C9H7NO4 (P2_1, No. 4)
functional: HSE06
calculated least direct gap: 3.32 eV
calculated band gap with spin-orbit coupling: 3.30 eV

SrCaMnO4 (I4mm, No. 107)
functional: r2SCAN+U
calculated least direct gap: 1.30 eV

C15H17N5O (P-1)
functional: HSE06
calculated least direct gap: 3.00 eV
calculated band gap with spin-orbit coupling: 2.95 eV

Na5MnZr2F15 (Cmcm, No. 63)
functional: HSE06
calculated least direct gap: 5.55 eV

Li2MgF4 (Pbam, No. 55)
functional: HSE06
calculated least direct gap: 10.19 eV

K5H4Cl (R-3m, No. 166)
functional: HSE06
calculated least direct gap: 4.68 eV
calculated band gap with spin-orbit coupling: 4.68 eV

Cs3La2PuTe6 (C2/m, No. 12)
functional: HSE06
calculated least direct gap: 2.24 eV

Gd3Al4Si2O4N7 (P4bm, No. 100)
functional: HSE06
calculated least direct gap: 4.10 eV

NiHf2O5 (P2_1/c, No. 14)
functional: r2SCAN+U
calculated least direct gap: 3.77 eV

CuAl3O6 (Cm, No. 8)
functional: HSE06
calculated least direct gap: 2.74 eV

Tl2Sc2PaSe6 (C2/m, No. 12)
functional: r2SCAN+rVV10
calculated least direct gap: 0.55 eV
calculated band gap with spin-orbit coupling: 0.38 eV

LuCuW2O8 (P2/c, No. 13)
functional: HSE06
calculated least direct gap: 2.27 eV
calculated band gap with spin-orbit coupling: 2.05 eV
calculated least direct gap with spin-orbit coupling: 2.21 eV

AgPN2 (I-42d, No. 122)
functional: HSE06
calculated least direct gap: 4.17 eV
calculated band gap with spin-orbit coupling: 3.31 eV
density: 6.30 g/cm³
energy above competing phases: 144 meV/atom

AgZn2InSe4 (I-42m, No. 121)
functional: HSE06
calculated least direct gap: 1.53 eV

C7H13IO5 (C2, No. 5)
functional: r2SCAN+rVV10
calculated least direct gap: 4.07 eV
calculated band gap with spin-orbit coupling: 3.98 eV

Bi6TeO12 (R-3, No. 148)
functional: HSE06
calculated least direct gap: 3.79 eV
calculated band gap with spin-orbit coupling: 3.34 eV
calculated least direct gap with spin-orbit coupling: 3.61 eV

C3H2CuN7 (P2_1/c, No. 14)
functional: HSE06
calculated least direct gap: 3.64 eV
calculated band gap with spin-orbit coupling: 3.62 eV

Li2Mg3Ge2Te6 (R-3m, No. 166)
functional: HSE06
calculated least direct gap: 1.93 eV
calculated band gap with spin-orbit coupling: 1.45 eV

Mn2GeO4 (Pbam)
functional: HSE06
calculated least direct gap: 2.43 eV

TeSe2 (P-3m1, No. 164)
functional: HSE06+D3
calculated least direct gap: 0.06 eV
calculated band gap with spin-orbit coupling: 0.16 eV
density: 6.25 g/cm³
energy above competing phases: 42 meV/atom

GdTa3O9 (Pnma, No. 62)
functional: r2SCAN
calculated least direct gap: 3.28 eV
calculated band gap with spin-orbit coupling: 3.24 eV

BiSbTe (Pnma, No. 62)
functional: HSE06
calculated least direct gap: 0.08 eV
calculated band gap with spin-orbit coupling: 0.00 eV

PbYBiZrO6 (P4bm, No. 100)
functional: HSE06
calculated least direct gap: 2.93 eV

Ba3AgBiO6 (R-3c)
functional: HSE06
calculated least direct gap: 3.02 eV
calculated band gap with spin-orbit coupling: 2.73 eV
calculated least direct gap with spin-orbit coupling: 2.99 eV